Simulation summary

PET-OMat-S (machine-learned potential) run on tetragonal Ta5Ge3 (tantalum germanide) [I4/mcm, tetragonal] finished: volume of the conventional unit cell (Z = 4) = 537.8 Å³
DFT-PBEsol run on La2PdSn4 [Pm] finished: volume of the conventional unit cell = 183.8 Å³, number of formula units Z = 1, volume per atom = 26.25 Å³